{"formula": "ScHf3O", "sg": "Pm-3m", "xc": "Eliashberg theory (on r2SCAN's linear response, with PBEsol's spin-orbit correction)", "clean-limit coherence length (r2SCAN, with any SOC correction) [nm]": 70, "r2SCAN λ⟨ω²⟩ with spin-orbit correction where applied [meV²]": 235, "Allen-Dynes logarithmic average frequency ωln (r2SCAN, any SOC correction included) [meV]": 14.2}